* cesium beryllium antimonide Cs$_4$BeSb$_2$ (R$\bar{3}$m): r²SCAN+rVV10 m$_h$* (ab plane) 2.0 mₑ, c-axis hole effective mass 1.5 mₑ
* rubidium barium rhodium oxide Rb$_3$Ba$_2$RhO$_6$ (C2/m): r2SCAN hole mass 8° off the bc-plane normal 5.3 mₑ, hole effective mass along [010] 9.1 mₑ, effective hole mass along a direction tilted 8° from the c axis 11 mₑ
* yttrium mercury iodide Y$_2$HgI$_6$ (P$\bar{3}$1m): r²SCAN+rVV10 m$_h$* (ab plane) 0.74 mₑ, c-axis hole effective mass 0.42 mₑ
* Li3MnH7 (Cm): r2SCAN hole mass 13° off the bc-plane normal 24 mₑ
* Li$_2$NaAsS$_4$ (I$\bar{4}$2m): r2SCAN m$_h$* (ab plane) 3.5 mₑ, c-axis hole effective mass 2.0 mₑ
* SrGe$_2$O$_5$ (C2/c): r2SCAN effective hole mass along a direction tilted 2° from the c axis 2.2 mₑ, hole mass 2° off the bc-plane normal 3.4 mₑ, hole effective mass along [010] 8.9 mₑ
* CeTl$_2$Sb$_2$S$_6$ (C2/m): r²SCAN+rVV10 hole mass 5° off [10$\bar{1}$] 0.57 mₑ, hole effective mass along [010] 1.1 mₑ, hole mass 12° off [101] 4.5 mₑ
* sodium silver aluminum sulfide NaAgAl$_2$S$_4$ (I$\bar{4}$2m): r2SCAN m$_h$* (ab plane) 1.2 mₑ, c-axis hole effective mass 8.8 mₑ
* AgInTeS4 (Imma): r2SCAN hole effective mass along [010] 0.84 mₑ, hole effective mass along a 2.3 mₑ, c-axis hole effective mass 3.6 mₑ
* KMg$_4$Bi$_3$ intermetallic (P4/mmm): r²SCAN+rVV10 m$_h$* (ab plane) 1.1 mₑ, c-axis hole effective mass 0.16 mₑ
* potassium zinc tin telluride K$_2$ZnSnTe$_4$ (I$\bar{4}$2m): r²SCAN+rVV10 m$_h$* (ab plane) 0.59 mₑ, c-axis hole effective mass 1.0 mₑ
* CsAtF$_2$ (R$\bar{3}$m): r2SCAN m$_h$* (ab plane) 2.1 mₑ, c-axis hole effective mass 34 mₑ